Within r2SCAN+rVV10, Ca3P2 in C2/m is found to have an elastic constant (C11) of 58.7 GPa, an elastic constant (C12) of 42.8 GPa, an elastic constant (C13) of 16.2 GPa, an elastic constant (C22) of 84.0 GPa, an elastic constant (C23) of 30.9 GPa and an elastic constant (C33) of 98.2 GPa.
Within DFT-r2SCAN, Zr4BN2 in Cmcm is found to have an elastic constant (C11) of 352 GPa, an elastic constant (C12) of 127 GPa, an elastic constant (C13) of 114 GPa, an elastic constant (C22) of 341 GPa, an elastic constant (C23) of 132 GPa and an elastic constant (C33) of 354 GPa.